First-principles data

r2SCAN+rVV10 gives Ba3Mg2Bi4 (space group C2/m) a net moment per formula unit of 0.00 μB. r2SCAN meta-GGA gives Hf2VCo4NiB2 (space group P4/mbm) a total spin moment of 4.26 μB per formula unit.